Computed values

HSE06+SOC gives hole transport in trigonal AlF₉In₂ (#150) a Seebeck coefficient at 900 K (doping 1e+18 per cm³) of 888 μV/K, a Seebeck coefficient at 900 K (doping 1e+19 per cm³) of 690 μV/K, a Seebeck coefficient at 900 K (doping 1e+20 per cm³) of 491 μV/K and a Seebeck coefficient at 900 K (doping 1e+21 per cm³) of 293 μV/K.

r2SCAN gives hexagonal Cu₆SnZn (#187) a density of 9.05 g/cm³, an energy above competing phases of 36 meV/atom, a cohesive energy of 3.51 eV/atom and a states at Fermi level of 0.31 per eV per atom.